Computed values

## Al16Hf4Ni3 (P4/mmm)
DFT (r2SCAN) results
atomic volume: 16.0 A^3/atom

## C10H4F2O2S (Pnma)
r2SCAN+rVV10 results
energy above the hull (EAH): 377 meV/atom
E_coh per atom: 5.37 eV per atom
density: 1.81 g cm⁻³

## CaZn3 (Cmcm)
DFT (r2SCAN) results
hyperbolic bandwidth: 0.00 eV
interband ε2 averaged over 800–2500 nm: 36

## CoN3Sr (C2/m)
DFT (r2SCAN) results
C11: 98.6 GPa
C12: 28.6 GPa
C13: 29.3 GPa
C22: 58.7 GPa
C23: 40.9 GPa
C33: 154 GPa

## EuGeS4Zn (Fddd)
HSE06+D3 results
E_form: -1.13 eV per atom

## Sc4Au4Sn3Ge (P-43m)
hybrid DFT (HSE06) results
theoretical VBM–CBM gap: 0.37 eV

## Rb2SbTbTe4 (P2/m)
r2SCAN+rVV10 shifted to the HSE06 gap results
remark: 4f levels left out
theoretical E_onset − Eg: 0.19 eV
photon energy hν at the 10 per micron onset of direct absorption: 2.24 eV
α_direct at λ = 589 nm: 2.1 per μm
ideal solar conversion efficiency of a 0.5 micron thick PV cell without phonon-assisted absorption: 22.0 %

## O6RbTe2Y (Pnma)
vdW-DF2 results
theoretical direct band gap: 3.13 eV

## As4Ba3Li4 (Immm)
DFT (r2SCAN) results
average Li Bader charge: 0.86 e
average Ba Bader charge: 1.25 e
average As Bader charge: -1.81 e

## GaRhY (Pnma), (101)-oriented surface, outermost layer YRh, subsurface Y
DFT (r2SCAN) results
shift of the outer Rh atoms toward the vacuum, relative to the slab midplane: -0.91 Å
shift of the outer Y atoms toward the vacuum, relative to the slab midplane: -0.28 Å

## Se7Sn5 (C2/m), holes
r2SCAN with spin–orbit coupling results
remark: The undoped crystal's own electrons and holes change the coefficient by 10 μV/K or more up to 10²⁰ per cm³ at 300 K, up to 10²¹ at 600 K and up to 10²¹ at 900 K, and the second set's often at heavier doping and lower temperature too. Those values, of which some even have their sign reversed, hang on the overlap, and on giving electrons and holes the same relaxation time. r2SCAN can close a real gap. HSE06 gives these bands no gap
thermoelectric power at room temperature and a carrier density of 1e+18 cm⁻³: -6 μV/K
thermoelectric power at room temperature and a carrier density of 1e+20 cm⁻³: 0 μV/K

## CoNi6Pt (P-6m2)
DFT (PBEsol) results
D(E) averaged from about 0.4 eV below to about 0.4 eV above EF: 1.490 states/eV per atom
degree of spin polarisation around EF: -66.04 %
Hill-averaged shear modulus GH: 86.04 GPa
E_Hill: 230.2 GPa
largest normal-mode wavenumber at the simulation cell's Brillouin-zone center: 294.8 1/cm
largest single-site spin moment (m_max): 1.881 μB

## AlInSb2 (R3m), point defect Sb_{In}
DD-RSH-CAM results
(2+/+) CTL above the VBM: 0.45 eV
(2+/+) CTL below the CBM: 0.77 eV

## AlB3Ba3O9 (R-3), point defect Mg_{Al}, site 3a at 0 0 0
r2SCAN with HSE06 band edges results
remark: further charges may be stable
full width at half maximum of the emission band at room temperature for electron capture at charge 0: 0.77 eV

## CuO2Pt (Pmmm)
DFT (r2SCAN) results
E_form: -0.61 eV per atom

## Au2FeZr5 (Pbam)
DFT (r2SCAN) results
mean Fe spin magnetic moment including the spin polarization it induces: 0.26 μB